Simulation summary

Formula & Space group & Case & Theory & Longest center-to-vertex distance in the Rb coordination polyhedron [angstrom] & ε$_{zz}$ (z normal to the (001) plane) [%] \\
\hline
orthorhombic Rb$_{2}$TeS$_{2}$ & #36 & (001) biaxial strain, ε = +2% & r2SCAN & 4.059 & -0.990 \\